| Compound | Space group | Functional | Remark | Result |
|---|---|---|---|---|
| HfNbMoN3 | R3 | r²SCAN | - | magnetic moment 0.00 μB/formula unit |
| ZrTi2S6 | P21/m | r²SCAN+rVV10 | - | total magnetic moment per formula unit 0.00 μB |
| LiRhPdGe | Pnma | r²SCAN | - | total spin moment 0.00 μB per formula unit |
| Ca2MnVO7 | Cm | r²SCAN+U | - | net moment per formula unit 0.00 μB |
| C15 HfW2 | Fd-3m | GGA-PBE | - | net magnetic moment 0.00 μB per formula unit |
| MgNb2O4 | Pnnm | r²SCAN+rVV10 | - | net magnetic moment 0.00 μB/formula unit |
| LiCd3 | P63/mmc | r²SCAN | - | total magnetic moment per formula unit 0.00 μB |
| cubic double perovskite Sr2MnTeO6 | - | WC | not the ground state | magnetic moment per formula unit 5.0 μB |
| Fe2As | P4/nmm | revPBE+D3 | in its own antiferromagnetic order | M_tot per f.u. 0.00 μ_B |
| Am3NbO7 | P-1 | r²SCAN | - | magnetic moment 18.00 μB/formula unit |
| SrZnSi2N4 | P-62c | r²SCAN | - | net magnetic moment 0.00 μB per formula unit |
| Mn4Fe4Pt | I4/mmm | r²SCAN | another spin order may be lower | magnetic moment 18.33 μB per formula unit |
| pyrochlore Bi2Ti2O7 | - | r²SCAN | - | total magnetic moment 0.00 μB/formula unit |
| Sr2PbS3 | P-3m1 | r²SCAN+rVV10 | - | net magnetic moment 0.00 μB per formula unit |
| Ir5Ni4 | I4/mmm | OFR2 | another spin order may be lower | total magnetic moment 3.20 μB per formula unit |
| MnSiO3 | R-3 | BLYP | - | net magnetic moment 0.00 μB per formula unit |
| MnIn17Al18P36 | Pm | GGA-PBEsol | the magnetic order is undecided | total magnetic moment 4.00 μB/formula unit |
| RhZr2N2 | I4/mmm | GGA-PBEsol | - | magnetic moment 0.00 μB/formula unit |
| MnRu2Al | R-3m | HSE | - | total magnetic moment 0.00 μB per formula unit |
| Ti2OsPd | Pm-3m | GGA-PBE | - | magnetic moment per formula unit 0.00 μB |
| TaNb3Te8 | P-6m2 | r²SCAN+rVV10 | - | net moment 0.1 μB/formula unit |
| Li6V2O7 | P-1 | r²SCAN | - | total magnetic moment 0.00 μB/formula unit |
| Zr10Pb3Bi5 | P-62m | r²SCAN | - | net magnetic moment 0.00 μB/formula unit |
| Mg2Cd2Te3Se | Cm | r²SCAN+rVV10 | - | magnetic moment 0.00 μB per formula unit |